DFT (PBEsol) gives Al$_4$N$_3$P (P3m1) a bulk modulus B$_0$ of 151 GPa.